Calculated properties

At the r2SCAN level, BiIrSe [Pmn21] shows a total magnetic moment per formula unit of 0.00 μB.
According to PBE, Al$_9$VMg$_3$Si$_5$ [No. 189] has a magnetic moment of 0.00 μB per formula unit.
According to r2SCAN, Zn$_2$Rh$_4$MnZr [No. 123] has a magnetic moment of 0.00 μB/formula unit.
According to HSE06, PdPt$_4$Fe [No. 123] has a magnetic moment of 5.22 μB/formula unit.
According to r2SCAN, NbS (niobium monosulfide) [No. 187] has a net magnetic moment of 0.00 μB/formula unit.
At the PBE+U level, CoAg$_6$O$_4$ [No. 186] (remark: another spin order may be lower) shows a magnetic moment of 3.1 μB/formula unit.
At the PBE level, BaTi2HfO6 [R32] (remark: another spin order may be lower) shows a total magnetic moment of 1.70 μB per formula unit.
According to r2SCAN, Cu$_5$Zr$_3$ [No. 123] (remark: the magnetic order is undecided) has a magnetic moment of 0.00 μB/formula unit.
According to r2SCAN+rVV10, Cs2Rb5Tl2Br9 [Amm2] has a total magnetic moment of 0.00 μB/formula unit.
According to r2SCAN, LiBO$_2$ (lithium metaborate) [No. 4] has a total spin moment per formula unit of 0.00 μB.
According to r2SCAN, CsCl-type cesium fluoride has a net moment per formula unit of 0.00 μB.
According to HSEsol, TcSn$_2$La$_{12}$SrO$_{24}$ [No. 148] has a total magnetic moment of 5.00 μB per formula unit.